DFT results

* MoSi2-type Ti2Zn: r²SCAN volume of the unit cell 96.48 Å³, number of atoms in the cell 6
* WCu4Al in Cmmm: r²SCAN volume of the conventional unit cell 152.6 Å³, number of atoms in the cell 12